DFT results

crystal, symmetry, method, result
ClF6Li, R-3, GGA-PBEsol, "volume of the conventional unit cell (hexagonal axes, Z = 3) 340.4 Å³"
Ba4S8SbY, Cmmm, r²SCAN, volume of the conventional unit cell 806.8 Å³; number of atoms in the cell 28; volume per atom 28.82 Å³
Be3MgSe3Te, Pmn21, r²SCAN, volume of the conventional unit cell (16 atoms) 330.4 Å³
CsRbSnI6, P4/nmm, PET-OMat-S (machine-learned potential), volume of the conventional unit cell (Z = 2) 859.1 Å³; volume per atom 47.73 Å³
P4SeTa4Te3, C2, HSE, volume of the conventional unit cell 452.9 Å³; number of formula units Z 2; volume per atom 18.87 Å³
mercury(I) oxide, P3112, r2SCAN+rVV10, volume of the conventional unit cell 173.2 Å³; number of formula units Z 3
CaIn4Sn4, I4/mmm, r²SCAN, volume of the conventional unit cell 488.7 Å³; number of formula units Z 2
Pt2Si2Yb, P4/nmm, r²SCAN, volume of the conventional unit cell (10 atoms) 170.7 Å³; volume per atom 17.07 Å³
Be2CdTe3, Cc, r2SCAN+rVV10, volume of the conventional unit cell (Z = 8) 1240 Å³
gadolinium arsenide, Fm-3m, GGA-PBEsol, volume of the conventional unit cell (8 atoms) 195.4 Å³
Cl2F4ScV, P1, r2SCANh, volume of the conventional unit cell 129.2 Å³; number of atoms in the cell 8; volume per atom 16.15 Å³
AsBaCa2P, P4mm, SCAN, volume of the conventional unit cell 181.2 Å³; number of atoms in the cell 5; volume per atom 36.25 Å³
MnP2V, P-3m1, GGA-PBE, volume of the conventional unit cell 52.59 Å³; number of formula units Z 1
AlMn2, Fmmm, SOGGA, volume of the conventional unit cell 133.9 Å³; number of atoms in the cell 12
AlMn4O8Zn, F-43m, PBE+U, volume of the conventional unit cell 624.4 Å³; number of formula units Z 4
scandium tantalate, Pc, r²SCAN, volume of the conventional unit cell 130.2 Å³; number of atoms in the cell 12
S4Te2Zr3, P3m1, r²SCAN, volume of the conventional unit cell 241.4 Å³; number of formula units Z 1; volume per atom 26.82 Å³
SrCu2Al3, P6/mmm, r2SCAN+rVV10, volume of the conventional unit cell 106.5 Å³; number of formula units Z 1; volume per atom 17.75 Å³
AuGaTe2, I-42d, r2SCAN+rVV10, volume of the conventional unit cell 473.3 Å³; number of atoms in the cell 16
Br3ClNa2Pd, Amm2, SevenNet-0 (machine-learned potential), volume of the conventional unit cell (Z = 2) 387.5 Å³
AgCu2Ru, P3m1, GGA-PBEsol, volume of the conventional unit cell 53.37 Å³; number of formula units Z 1; volume per atom 13.34 Å³
rhodium silicide, P21/c, PET-MAD-S 1.6 (machine-learned potential), volume of the conventional unit cell 106.0 Å³; number of atoms in the cell 8
GaAlPBi, Pmm2, r2SCAN+rVV10, volume of the conventional unit cell 101.4 Å³; number of formula units Z 1
Ge2Ni2PdW, P4mm, HSE, volume of the conventional unit cell 80.76 Å³; number of formula units Z 1
CdIn3Mg4, P4/mmm, GGA-PBEsol, volume of the conventional unit cell (Z = 1) 176.1 Å³
Ag2KPSe4, I-42m, PBEsol+D3(BJ), volume of the conventional unit cell (Z = 2) 379.1 Å³
BeTe3Zn2, P3m1, HSE, volume of the conventional unit cell (6 atoms) 160.4 Å³; volume per atom 26.74 Å³
K3O4Pt, P2/c, r²SCAN, volume of the conventional unit cell 247.7 Å³; number of atoms in the cell 16
Y3Pt4Al7, C2/m, r²SCAN, volume of the conventional unit cell 510.2 Å³; number of atoms in the cell 28; volume per atom 18.22 Å³
F7Mn2Mo, C2, r²SCAN, volume of the conventional unit cell 532.0 Å³; number of atoms in the cell 40
Al6Ba2FeO12, R-3, PBE+U, volume of the conventional unit cell (hexagonal axes) 946.9 Å³; number of formula units Z 3
Ga8PAs5Sb2, R3m, GGA-PBEsol, volume of the conventional unit cell (hexagonal axes) 1141 Å³; number of formula units Z 3